Simulation summary

compound & space group & theory & spin magnetisation [T] \\
\hline
Co7Pt & Fm-3m, No. 225 & r2SCAN with spin–orbit coupling & 1.73 \\
VCoNi2 & I-4m2, No. 119 & r2SCAN with spin–orbit coupling & 0.19 \\
VFe3Pt12 & P4/mmm, No. 123 & r2SCAN with spin–orbit coupling & 0.30 \\
GaCrTiO6 & P4_2nm, No. 102 & r2SCAN with spin–orbit coupling & 0.13 \\
Ti6MnSe2 & P-62m, No. 189 & r2SCAN with spin–orbit coupling & 0.19 \\
BiMg2MnO6 & R3, No. 146 & r2SCAN with spin–orbit coupling & 0.21 \\
W2MnNi9 & P4/mmm, No. 123 & r2SCAN with spin–orbit coupling & 0.59 \\
FeNi12In3 & P4/mmm, No. 123 & r2SCAN with spin–orbit coupling & 0.50 \\